Simulation summary

| crystal | symmetry | system | functional | remark | result | lab value |
|---|---|---|---|---|---|---|
| Rh4AgGa5 | P4/mmm, #123 | - | DFT-r2SCAN | - | avg. Bader vol. (Rh) 16.4 Å^3; avg. Bader vol. (Ag) 17.7 Å^3; avg. Bader vol. (Ga) 11.7 Å^3 | - |
| CdPbP2 | P-4m2 | - | BLYP | - | volume 30.1 A^3/atom | - |
| Cu2Au7Ga2 | C2/m, #12 | - | DFT-r2SCAN | - | avg. Bader vol. (Cu) 11.8 Å^3; avg. Bader vol. (Au) 19.2 Å^3; avg. Bader vol. (Ga) 13.1 Å^3 | - |
| In5AlP4As2 | P3m1, #156 | biaxially strained by +0.8% in the (0001) plane | DFT-r2SCAN | - | strain energy per atom 1.485 meV atom⁻¹; average in-plane stress (tensile positive) 1.143 GPa | - |
| ordered Ga0.5Al0.5P | R3m, #160 | - | DFT-r2SCAN | - | highest polar longitudinal optical phonon frequency 475 1/cm | - |
| ordered GeSe0.5S1.5 | Cm, #8 | - | r2SCAN+rVV10 and r2SCAN | - | peak center of the strongest Raman line 305 1/cm; area % of the strongest Raman peak 26; scattering efficiency per unit path length and solid angle of the strongest Raman peak 1300 ×10⁻⁹ per cm per sr; sum of the scattering efficiencies of all Raman lines 4800 ×10⁻⁹ per cm per sr; average electronic dielectric constant 4.76 | - |
| MnPd5Zn4 | P4/mmm, #123 | - | DFT-r2SCAN | - | Pd–Zn nearest-neighbor distance 2.63 angstrom; Mn–Pd nearest-neighbor distance 2.72 angstrom | - |
| SrCa(O2)2 | C2 | - | DFT-r2SCAN | - | highest polar longitudinal optical phonon frequency 886 1/cm | - |
| LiAl(NH2)4 | P21/c, #14 | aluminum-on-lithium antisite defect, in equilibrium with the host's decomposition products | r2SCAN+rVV10 with HSE06 band edges | further charges may be stable | E_f(q = +2, EF = E_VBM) -3.08 eV; E_f(q = +1, EF = E_VBM) 0.17 eV; E_f(q = 0, EF = E_VBM) 4.05 eV | - |
| CsCl-type TiFe | - | - | DFT-r2SCAN | - | theoretical density 6.77 g/cm^3; Fermi-level density of states 0.18 per eV per atom | density = 6.5 g/cm³ (CsCl type) |
| Tl3La2BiS6 | C2/m | - | r2SCAN+rVV10 | - | conduction-band effective mass 0.30 m₀ | - |
| La2GeSe | P4/mmm, #123 | - | r2SCAN+rVV10 | - | computed bandgap energy 0.00 eV | - |
| BaCaMg | I4mm, #107 | - | DFT-PBEsol | - | mean density of states in a window of roughly ±0.2 eV centred on EF 1.067 states/eV per atom; ⟨vF⟩ 3.246 10⁵ m/s; Hill-averaged shear modulus GH 10.30 GPa; isotropic Young's modulus in the Voigt–Reuss–Hill (VRH) scheme 25.75 GPa; elastic stiffness coefficient c11 25.20 GPa; elastic stiffness coefficient c12 11.00 GPa | - |
| La2PdZn2 | C2/m, #12 | - | DFT-r2SCAN | - | number of 3d electrons per zinc atom in filled states 9.9; barycentre of the filled part of the Zn 3d band referenced to the Fermi energy -7.31 eV | - |
| Zr2Mo2C3 | C2/m | - | DFT-r2SCAN | - | computed bandgap energy 0.00 eV | - |
| wurtzite MgTe | P63mc | - | G0W0 from r2SCAN (with r2SCAN's spin-orbit coupling added) | - | computed lowest direct G₀W₀ quasiparticle gap including SOC 3.88 eV; computed direct QP gap minus fundamental QP gap (G_0W_0, SOC included) 0.00 eV | - |
| CaCu4Mn2O8 | I4/mmm | - | r2SCAN+U | - | bulk modulus K 132 GPa | - |
| (20-1) Ag2PbO2 surface | C2/c, #15 | outermost layer half a plane of PbO2, subsurface 2 Ag | DFT-r2SCAN | - | surface energy 0.75 J/m^2 | - |
| K2UMoO6 | I4/mmm | - | r2SCAN+U | - | ab-plane effective electron mass 1.3 m₀; electron effective mass along [001] 48 m₀ | - |
| CuNiV4O12 | P-1, #2 | - | r2SCAN+U | - | maximum on-site magnetic moment 1.68 μB; saturation magnetization 0.00 T; ferromagnetic stabilization energy relative to the lowest competing magnetic order -2 meV per magnetic atom | - |
| ReTe2Cl12 | P-1, #2 | - | r2SCAN+rVV10 | - | bulk modulus K 15 GPa | - |
| CrB-type YGe | - | biaxially strained by +0.8% in the (001) plane | HSEsol | - | softest optical mode frequency at q = 0 (negative if unstable) 111.7 1/cm | - |
| LaIr12B6 | R-3m, #166 | - | DFT-r2SCAN | - | density of states at the Fermi energy 0.72 per eV per atom | - |
| LaSn3 (110)/IrP3 (110) interface | - | - | r2SCAN+rVV10 | - | smallest cross-interface atomic separation 2.58 angstrom; interface dipole barrier -1.03 eV | - |